compound & symmetry & theory & result \\
\hline
orthorhombic ScMo$_2$C$_2$H & Immm, orthorhombic & GGA-PBEsol & conventional cell volume (Z = 2) 125.3 Å³; volume per atom 10.44 Å³ \\
Ca2ThTe4 & Cmmm & SevenNet-0 (machine-learned potential) & cell volume V (14 atoms) 523.3 Å³; volume per atom 37.38 Å³ \\
orthorhombic Sc$_2$HfS$_4$ & Cmmm, orthorhombic & r²SCAN & unit cell volume (14 atoms) 276.0 Å³; volume per atom 19.71 Å³ \\
A15 Zr3Sn & Pm-3n & HSE06 & unit cell volume (Z = 2) 178.0 Å³ \\
hexagonal zinc selenide & P6$_3$/mmc, hexagonal & r²SCAN & unit cell volume (Z = 2) 92.50 Å³ \\
LiMgPtBi & F-43m & PET-MAD-S 1.6 (machine-learned potential) & volume of the conventional unit cell (Z = 4) 294.5 Å³; volume per atom 18.41 Å³ \\
La6Ge3I5 & C2/m & r²SCAN+rVV10 & conventional cell volume 1014 Å³; number of atoms in the cell 28; volume per atom 36.23 Å³ \\
AuPI3 & P-1 & r²SCAN+rVV10 & volume of the conventional unit cell 334.3 Å³; number of atoms in the cell 10 \\
orthorhombic molybdenum disilicide & Fddd, orthorhombic & r²SCAN & unit cell volume (Z = 8) 319.2 Å³ \\
monoclinic YSi$_2$N$_3$ & P2$_1$/c, monoclinic & r²SCAN & unit cell volume 306.5 Å³; number of atoms in the cell 24 \\
Ti3Mn & Immm & r²SCAN & cell volume 121.2 Å³; number of formula units Z 2 \\
Ca2IrNi & R3m & rVV10 & cell volume V (hexagonal axes) 323.2 Å³; number of atoms in the cell 12; volume per atom 26.94 Å³ \\
tetragonal CaPbTi$_2$O$_6$ & P4/mmm, tetragonal & GGA-PBEsol & volume of the conventional unit cell (10 atoms) 117.4 Å³ \\
tetragonal cobalt(II) selenide & - & r²SCAN & cell volume V 77.32 Å³; number of atoms in the cell 4; volume per atom 19.33 Å³ \\
rhombohedral zirconium diiodide & R$\bar{3}$, rhombohedral & r²SCAN+rVV10 & cell volume (hexagonal axes, Z = 18) 1841 Å³; volume per atom 34.10 Å³ \\
orthorhombic AuCrO$_2$ & Cmcm, orthorhombic & MACE-MPA-0 (machine-learned potential) & volume of the unit cell (16 atoms) 203.9 Å³ \\
monoclinic CsLiTeBr$_4$Cl$_2$ & C2, monoclinic & AM05 & conventional cell volume (Z = 2) 681.9 Å³ \\
rhombohedral LiSr$_2$NiO$_6$ & R$\bar{3}$m, rhombohedral & r²SCAN+U & conventional cell volume (hexagonal axes) 342.3 Å³; number of atoms in the cell 30 \\
monoclinic Ba$_7$PdAu$_4$ & Cm, monoclinic & r²SCAN & cell volume V (Z = 2) 955.4 Å³ \\
monoclinic TaMo$_2$O$_8$ & Cm, monoclinic & r²SCAN+U+rVV10 & cell volume 313.9 Å³; number of formula units Z 2 \\
tetragonal Hg$_4$S$_3$Te & P$\bar{4}$m2, tetragonal & vdW-DF2 & unit-cell volume 258.8 Å³; number of formula units Z 1 \\
hexagonal Na$_2$AgAuSe$_2$ & P$\bar{6}$m2, hexagonal & LDA & unit cell volume (Z = 1) 126.8 Å³; volume per atom 21.14 Å³ \\
B3 aluminum antimonide & - & SevenNet-0 (machine-learned potential) & unit cell volume 241.9 Å³; number of formula units Z 4; volume per atom 30.24 Å³ \\
rhombohedral Ti$_2$Al$_3$Ir$_3$ & R$\bar{3}$m, rhombohedral & GGA-PBEsol & cell volume V (hexagonal axes, Z = 6) 701.4 Å³ \\